First-principles data

crystal, space group, functional, formation energy per atom [eV atom⁻¹]
Gd2Ir2O7, Fd-3m, DFT-r2SCAN, -2.24